hybrid DFT (HSE06) run on Y5AsP3 (R3m) finished: conventional cell volume (hexagonal axes) = 672.8 Å³, number of formula units Z = 3
hybrid DFT (HSE06) run on Hf5CrCo4 (P4/mmm, tetragonal) (remark: doubtful) finished: conventional cell volume = 169.0 Å³, number of atoms in the cell = 10
DFT (r2SCAN) run on NiMnTi2N4 (P3m1, trigonal) finished: conventional cell volume (Z = 1) = 83.04 Å³
DFT (PBEsol) run on Yb2Co3NiSi4 (C222) finished: conventional cell volume (Z = 2) = 281.9 Å³
DFT (PBEsol) run on Zr2Ti2Pd3PtSi4 (Fmm2, orthorhombic) finished: conventional cell volume (Z = 4) = 836.4 Å³
DFT (PBE) run on Ge3Hf3N8 (P-6, hexagonal) finished: conventional cell volume = 209.2 Å³, number of atoms in the cell = 14, volume per atom = 14.94 Å³
DFT (r2SCAN) run on SrLaN4 (C2) finished: conventional cell volume (Z = 2) = 179.4 Å³
r2SCAN+U run on orthorhombic YCrO3 finished: conventional cell volume = 219.0 Å³, number of atoms in the cell = 20
BEEF-vdW run on Y2Sc2AlN5 (R3m) finished: conventional cell volume (hexagonal axes) = 366.7 Å³, number of formula units Z = 3
hybrid DFT (HSE06) run on CdMg3Te4 (Pmm2, orthorhombic) finished: conventional cell volume = 272.6 Å³, number of atoms in the cell = 8
DFT (LDA) run on CdHg5S3Te3 (P3m1, trigonal) finished: conventional cell volume = 347.9 Å³, number of formula units Z = 1
PET-OMat-S (machine-learned potential) run on Ag (Fm-3m) finished: conventional cell volume (4 atoms) = 71.45 Å³